First-principles data

Cd$_2$Zn$_3$S$_3$Se$_2$ (space group No. 160) by LDA → volume of the conventional unit cell (hexagonal axes, 30 atoms) 654.4 Å³, volume per atom 21.81 Å³
Hf6RhIn2 (space group P-62m) by r2SCAN → volume of the unit cell (9 atoms) 190.1 Å³
MgHg$_3$S$_4$ (space group No. 215) by r2SCAN+rVV10 → cell volume 198.2 Å³, number of formula units Z 1
TiPtSn$_2$S$_8$ (space group No. 10) by r2SCAN+D3(BJ) → unit cell volume (12 atoms) 255.2 Å³
hcp Co (space group P63/mmc) by rMS-RPBEl → cell volume V 21.11 Å³, number of atoms in the cell 2, volume per atom 10.55 Å³
NiPd$_4$ (space group No. 166) by r2SCAN → cell volume (hexagonal axes) 214.0 Å³, number of atoms in the cell 15
CdPbTeO$_6$ (space group No. 149) by r2SCAN → cell volume (Z = 1) 121.2 Å³
HgCd$_5$S$_4$Te$_2$ (space group No. 156) by r2SCAN → unit-cell volume 342.8 Å³, number of atoms in the cell 12